Computed values

LiGaUBr6 (P-31c) / r2SCAN+U / ΔE_hull 99 meV atom⁻¹ / crystallographic density D_x 4.46 g/cm3